At the r²SCAN+rVV10 level, Sr3ScSb3 (P2_1/c, no. 14) shows a mean electron mass of 4.80 m_e.

At the r2SCAN level, RbFe2S3 (Cmcm, no. 63) shows a mean electron mass of 19.00 m_e.

At the r²SCAN+rVV10 level, AsN4S4F5 (P2_1/m, no. 11) shows a mean electron mass of 2.20 m_e.

At the rSCAN level, CsRbCdFeH6 (P3m1, no. 156) (lattice parameters set to CsRbMgFeH6 values) shows a mean electron mass of 1.67 m_e.

According to r²SCAN+rVV10, InF (Pbcm, no. 57) has a mean electron mass of 0.32 m_e.

According to HSE06, Ni2Cl5F3 (Cm, no. 8) (remark: not the ground state; doubtful) has a mean electron mass of 0.36 m_e.

At the rSCAN level, Ge6SnSi3C6 (Pm) (+2% biaxial strain in the (001) plane, other dimensions held) shows a mean electron mass of 0.28 m_e.

According to LDA, stibnite Sb2S3 (Pnma, no. 62) (+2.25% [001]/[010] shear strain) has a mean electron mass of 0.40 m_e.

According to PBEsol, Ti4IrRh3Sb4 (P-43m) has a mean electron mass of 0.63 m_e.

According to HSE06, InAlSe2 (I-42d, no. 122) has a mean electron mass of 0.35 m_e.

According to HISS, FeN3O3Br (P6_3mc, no. 186) (remark: doubtful) has a mean electron mass of 6.76 m_e.

At the TASK level, AcGaF6 (R-3m, no. 166) shows a mean electron mass of 0.57 m_e.

According to r2SCAN, AgGeTeO6 (C2/c, no. 15) has a mean electron mass of 3.20 m_e.

At the r²SCAN+rVV10 level, Ag2HfTe3 (C2/m, no. 12) shows a mean electron mass of 0.99 m_e.

According to r2SCAN, Na2LiAs (P6_3/mmc, no. 194) has a mean electron mass of 0.16 m_e.

At the r²SCAN+rVV10 level, C9H20N2O4 (Cmc21) shows a mean electron mass of 15.00 m_e.